compound  symmetry  theory  ΔH_f [eV/atom]  measured
K3V3O8  #164  r2SCAN  -2.6  -
FeAl (iron monoaluminide)  #63  LDA  -0.2  FeAl (Pm-3m): formation enthalpy = -51.1 kJ/mol (298 K)